Calculated properties

Calculations on triclinic Li6 O7 Pu2 in P1̄, #2 with r²SCAN+U yield an energy above hull of 48 meV/atom and a density of 5.82 g/cm³.
With r2SCAN meta-GGA, we obtain for monoclinic Br1 F3 Pb2 in C2/m, #12 an energy above hull of 16 meV/atom, a cohesive energy of 3.80 eV/atom, a density of 7.44 g/cm³ and a formation energy with spin-orbit coupling of -2.078 eV/atom.
With r²SCAN+rVV10, we obtain for monoclinic Cl8 Na2 Np1 Pb1 in P2/m, #10 an energy above hull of 65 meV/atom, a cohesive energy of 3.67 eV/atom, a density of 3.76 g/cm³ and a formation energy with spin-orbit coupling of -1.931 eV/atom.
Calculations on rhombohedral Ba1 Cl1 S1 Tl1 in R3m, #160 with r²SCAN+rVV10 yield an energy above hull of 80 meV/atom, a cohesive energy of 4.07 eV/atom, a density of 5.10 g/cm³ and a formation energy with spin-orbit coupling of -1.790 eV/atom.
Calculations on Ca3TmSb3 in Cc with r²SCAN+rVV10 (remark: 4f levels left out) yield an energy above hull of 0.0 meV/atom, a density of 5.37 g/cm³ and a formation energy with spin-orbit coupling of -1.270 eV/atom.
Calculations on tetragonal Cl2 Na2 O5 Pa2 in I4/mmm, #139 with r2SCAN meta-GGA yield an energy above hull of 115 meV/atom, a cohesive energy of 5.98 eV/atom, a density of 5.07 g/cm³ and a formation energy with spin-orbit coupling of -3.115 eV/atom.
With r²SCAN+rVV10, we obtain for orthorhombic Bi2 Fr2 In1 K1 in Ibam, #72 an energy above hull of 0.0 meV/atom, a density of 6.25 g/cm³ and a formation energy with spin-orbit coupling of -0.527 eV/atom.
With r²SCAN+rVV10, we obtain for orthorhombic C₁₆H₁₂N₂O₈Zn in Fdd2, #43 an energy above hull of 218 meV/atom, a cohesive energy of 5.20 eV/atom and a density of 1.87 g/cm³.